First-principles data

Formula; Space group; System; Functional; Result
InB3N2Sb2; Pmm2; keeping the InB3N2As2 lattice; HSEsol; calculated smallest direct gap 0.350 eV
RbTlBeBr4; P21/m; -; HSE06; "calculated least direct gap 5.24 eV; calculated band gap with spin-orbit coupling 4.72 eV; calculated least direct gap with spin-orbit coupling 4.78 eV"
Ti3SiN; Cmcm; C at an interstitial site; r2SCAN; "binding energy of one added C atom -1.06 eV; volume that one added C atom takes up 6.2 Å³; change of the cell's net moment with one C atom added 0.00 μB"
Sr5Sb3F; I4/mcm; -; r2SCAN+rVV10; energy of formation -1.79 eV per atom
Ac2Sn2O7; Fd-3m; -; r2SCAN shifted to the HSE06 gap; "onset of direct absorption at 10 per μm 5.09 eV; direct absorption at 589 nm 0.00 per μm; efficiency of an ideal solar cell 0.5 μm thick by direct absorption 0.0 %"
SrMgTi2N4; P4mm; -; r2SCAN; energy of formation -1.41 eV per atom
Fe4Ni; I4/m; -; r2SCAN; "elastic constant (C11) 290 GPa; elastic constant (C12) 104 GPa; elastic constant (C13) 167 GPa; elastic constant (C33) 214 GPa; elastic constant (C44) 120 GPa; elastic constant (C66) 86.2 GPa"
SrSn(PO4)2; C2/c; substitutional Sb on the Sn site, in the growth limit that most favours this defect; r2SCAN with HSE06 band edges; "formation energy with Fermi level at valence band top (charge +1) -2.73 eV; formation energy with Fermi level at valence band top (charge -1) 4.35 eV"
Pt2NiIn; I4/mmm; -; r2SCAN; "interband ε2 (3 eV) 11; interband ε2 (5 eV) 6.3"
ZnSi2Bi2; P21/c; -; r2SCAN+rVV10; volume 25.5 Å³ per atom
Co6Sn5Al; Cmmm; biaxially strained by +3.6% in the (010) plane, cell otherwise fixed; HSE06; calculated band gap 0.00 eV
calcium pentafluoroaluminate; P21/c; -; r2SCAN; "density 2.99 g/cm³; energy above competing phases 7 meV/atom; cohesive energy 5.46 eV/atom"